Computed values

Formula	Space group	Theory	Splitting of the top two valence bands [eV]
Y3Ag4AlS8	C2/m	r2SCAN+rVV10	0.04
KIn2AcBr6	R3	r2SCAN+rVV10	0.19